Calculated properties

## CsCeSnSe$_4$ (cesium cerium tin selenide) (P2$_1$/m)
r²SCAN+rVV10 results
average net Bader charge per Cs atom: 0.82 e
average net Bader charge per Ce atom: 1.84 e
average net Bader charge per Sn atom: 1.22 e
average net Bader charge per Se atom: -0.97 e